Crystal & Space group & Method & G-modulus [GPa] & Young's modulus [GPa] \\
\hline
Ta6Au7C4 & R-3m & DFT-r2SCAN & 74 & 197 \\